{"compound": "AgCrGeSe3", "space_group": "Cmcm", "method": "r2SCAN shifted to the HSE06 gap", "calculated optical absorption onset relative to E_g [eV]": 0.31, "threshold energy for direct absorption of 10 per micrometer [eV]": 1.87, "direct-transition absorption coefficient α(589 nm) [per μm]": 21, "ideal PCE at 0.5 μm absorber thickness (direct transitions only) [%]": 23.1}
{"compound": "Ce1 Rb2 S4 Sr1", "space_group": "P2/m, No. 10", "method": "r2SCAN+rVV10 shifted to the HSE06 gap", "calculated optical absorption onset relative to E_g [eV]": 0.44, "threshold energy for direct absorption of 10 per micrometer [eV]": 2.91, "direct-transition absorption coefficient α(589 nm) [per μm]": 0.00, "ideal PCE at 0.5 μm absorber thickness (direct transitions only) [%]": 10.7}
{"compound": "N3 Na1 Ti2", "space_group": "Cmcm, No. 63", "method": "r2SCAN shifted to the HSE06 gap", "calculated optical absorption onset relative to E_g [eV]": 0.00, "direct-transition absorption coefficient α(589 nm) [per μm]": 8.7, "ideal PCE at 0.5 μm absorber thickness (direct transitions only) [%]": 26.2}
{"compound": "Ag2Cr3TaS8", "space_group": "P2/m", "method": "r2SCAN shifted to the HSE06 gap", "calculated optical absorption onset relative to E_g [eV]": 0.06, "threshold energy for direct absorption of 10 per micrometer [eV]": 1.90, "direct-transition absorption coefficient α(589 nm) [per μm]": 27, "ideal PCE at 0.5 μm absorber thickness (direct transitions only) [%]": 31.4}